Sr₂HfSnO₆ [P4/mmm, No. 123] / DFT (PBE) / cell volume V (10 atoms): 140.4 Å³
hexabromodisilane [R-3, No. 148] / r²SCAN+D3(BJ) (remark: doubtful: two programs disagree under rev-vdW-DF2) / cell volume V (hexagonal axes, Z = 6): 803.2 Å³
Mg₇Cd₈SnSe₈S₈ [Cm, No. 8] / HSEsol / cell volume V: 1636 Å³ / number of formula units Z: 2 / volume per atom: 25.57 Å³
ordered Cd₀.₇₅Zn₀.₂₅Te [P-43m, No. 215] / vdW-DF2 / cell volume V: 300.7 Å³ / number of atoms in the cell: 8
K₃NaZn₂F₈ [P-3m1, No. 164] / r2SCAN meta-GGA / cell volume V: 225.3 Å³ / number of formula units Z: 1
YNi₃ [R-3m, No. 166] / r2SCAN meta-GGA / cell volume V (hexagonal axes): 508.3 Å³ / number of formula units Z: 9
C₉H₇P₃ [P-1, No. 2] / r²SCAN+D3(BJ) (remark: doubtful: the cell isn't fully relaxed) / cell volume V: 496.8 Å³ / number of formula units Z: 2
NaBi [P4/mmm, No. 123] / DFT (PBEsol) / cell volume V: 55.40 Å³ / number of formula units Z: 1
zirconium dodecaboride [Fm-3m, No. 225] / DFT (PBEsol) / cell volume V (Z = 4): 399.4 Å³ / volume per atom: 7.681 Å³
ZnSiO₂(OH)₂ [C2, No. 5] / r²SCAN+D4 / cell volume V (Z = 2): 161.1 Å³
MgCoO₂ [R-3m, No. 166] / DFT (PBEsol) / cell volume V (hexagonal axes, 12 atoms): 109.9 Å³ / volume per atom: 9.154 Å³
Ag₃TiF₇ [R3m, No. 160] / r2SCAN meta-GGA / cell volume V (hexagonal axes): 436.3 Å³ / number of formula units Z: 3 / volume per atom: 13.22 Å³
Y₅Ag₃ [P4/mmm, No. 123] / r2SCAN meta-GGA / cell volume V: 210.4 Å³ / number of formula units Z: 1
TiCo₆Ge₃Si₃ [P3m1, No. 156] / CHGNet 0.3.0 (machine-learned potential) / cell volume V (13 atoms): 161.2 Å³
SnCl₃F [P6₃/m, No. 176] / rev-vdW-DF2 / cell volume V (10 atoms): 278.7 Å³
Pd₈SiP₂ [C2/m, No. 12] / r2SCAN meta-GGA / cell volume V: 316.4 Å³ / number of atoms in the cell: 22
wurtzite cadmium oxide / r2SCAN meta-GGA / cell volume V: 65.88 Å³ / number of formula units Z: 2
LaRh₅Pd₂In₉ [Amm2, No. 38] / r2SCAN meta-GGA / cell volume V (34 atoms): 653.8 Å³
CsFeS₂ [Immm, No. 71] / DFT (PBE) / cell volume V: 476.6 Å³ / number of atoms in the cell: 16
Nb3Si2 [P4/mbm] / r2SCAN meta-GGA / cell volume V (Z = 2): 158.8 Å³ / volume per atom: 15.88 Å³
BaAlH₂ [R-3m, No. 166] / r2SCAN meta-GGA / cell volume V (hexagonal axes, 24 atoms): 474.7 Å³ / volume per atom: 19.78 Å³
SbVO4 [Cmc21] / r2SCAN meta-GGA / cell volume V (24 atoms): 308.8 Å³
Cs₄TlI₄Cl [I4, No. 79] / r2SCAN meta-GGA / cell volume V: 1071 Å³ / number of atoms in the cell: 20
CeIn3 [Pm-3m] / optB86b-vdW / cell volume V (4 atoms): 101.8 Å³ / volume per atom: 25.44 Å³